formula & symmetry & theory & density of electronic states at ε$_{F}$ [per eV per atom] \\
\hline
Ba$_{6}$Si$_{2}$Sb & Immm & r²SCAN & 0.33 \\
Zr$_{2}$Nb$_{2}$Au & I4/mmm & r²SCAN & 0.83 \\
BaIn$_{3}$Ga & Cmcm & r²SCAN & 0.18 \\
Ba$_{2}$MgZn$_{3}$Ge$_{4}$ & P$\bar{4}$m2 & r²SCAN & 0.26 \\
MoMnIrSi & F-43m & r²SCAN & 0.27 \\
FeCoAl$_{12}$ & Amm2 & r²SCAN & 0.33 \\
LaTiTeO$_{6}$ & P312 & r²SCAN & 0.18 \\
HfAu$_{2}$Zn$_{3}$ & P6/mmm & r²SCAN & 0.31 \\
GdFe$_{2}$B$_{2}$ & I4/mmm & r²SCAN & 0.33 \\
Y2Bi2O7 & Fd-3m & r²SCAN & 0.55 \\
LaPd$_{2}$ZnAl & P4/nmm & r²SCAN & 0.57 \\
Cu2Si2Sm & I4/mmm, no. 139 & r²SCAN & 0.24 \\